Computed values

BaSiF$_{6}$ (Fm$\bar{3}$m, #225), (001) plane strained biaxially by +3% by r2SCAN+D3(BJ) => static dielectric constant κ 5
BiSb$_{3}$O$_{8}$ (C2, #5), (001) plane strained biaxially by +1% by DFT (r2SCAN) => static dielectric constant κ 21
Fe(AsF$_{3}$)$_{2}$(AsF$_{6}$)$_{2}$ (P2$_{1}$/c, #14) by r2SCAN+U+rVV10 and HSE06 => static dielectric constant κ 5
Cu$_{2}$OCl$_{2}$ (Fddd, #70) by r2SCAN and HSE06 => static dielectric constant κ 6
Ge(BF4)2 (C2) by r2SCAN and r2SCAN+rVV10 => static dielectric constant κ 12
rock-salt MgS (Fm-3m) by DFT (r2SCAN) => static dielectric constant κ 14; vs expt.: static permittivity = 11 (rock salt)
La$_{5}$Lu$_{3}$Si$_{8}$O$_{28}$ (P1, #1) by DFT (r2SCAN) => static dielectric constant κ 12
Ba$_{2}$TaN$_{3}$ (C2/c, #15) by DFT (r2SCAN) => static dielectric constant κ 19
Bi$_{2}$NiMnO$_{6}$ (C2/c, #15) by r2SCAN+U, with PBEsol+U's ε∞ => static dielectric constant κ 48
CaMnTe$_{2}$ (P$\bar{3}$m1, #164) by r2SCAN+rVV10 and HSE06 => static dielectric constant κ 16
α-NbO$_{2}$ (I4$_{1}$/a, #88) by DFT (LDA) => static dielectric constant κ 56; vs expt.: static permittivity = 28 (low-temperature phase (distorted rutile), in the basal plane, 298 K, IR reflectance oscillator fit)
CrTiSbO$_{6}$ (P4$_{2}$nm, #102) by r2SCAN+U and HSE06 => static dielectric constant κ 18
ordered Mg$_{0.25}$Zn$_{0.75}$Te (P3m1, #156) by DFT-PBEsol (remark: doubtful) => static dielectric constant κ 11
Fr$_{2}$CsK$_{3}$Cl$_{6}$ (C2/m, #12) by DFT-PBEsol => static dielectric constant κ 6
Ti$_{2}$RuPdSb$_{2}$ (I$\bar{4}$2d, #122) by DFT (r2SCAN) => static dielectric constant κ 29
MgAgScTe$_{3}$ (Cm, #8) by DFT-PBEsol => static dielectric constant κ 10
Sr$_{2}$Br$_{3}$F$_{13}$ (P$\bar{1}$, #2) by PBE0 => static dielectric constant κ 6
HoSeF (Pnma, #62) by DFT (r2SCAN) => static dielectric constant κ 12
CdZn$_{2}$SSe$_{2}$ (Cm, #8), +1% [100] uniaxial strain by DFT (r2SCAN) => static dielectric constant κ 10
Zn$_{2}$SiO$_{4}$ (I$\bar{4}$2d, #122), -3% strain along [001], no Poisson relaxation by DFT-PBEsol => static dielectric constant κ 10; vs expt.: unstrained Zn2SiO4 (willemite, R-3): static permittivity = 6.6 (ceramic, microwave frequency)
ordered Cs$_{0.2}$Rb$_{0.8}$F (C2/m, #12) by DFT-PBEsol => static dielectric constant κ 8
KCuO$_{2}$ (Cmcm, #63) by DFT (r2SCAN) => static dielectric constant κ 6
orthorhombic perovskite YGaO$_{3}$ by DFT (r2SCAN) => static dielectric constant κ 19
KNa$_{5}$(PO$_{4}$)$_{2}$ (P2$_{1}$, #4) by DFT (r2SCAN) => static dielectric constant κ 5